DFT results

At the HSE level, CsK2RbAu2P2 in Pm (+2% biaxial strain in the (001) plane, other dimensions held) shows a frequency of the lowest Γ-point optical mode (negative values denote imaginary frequencies) of 25.01 1/cm.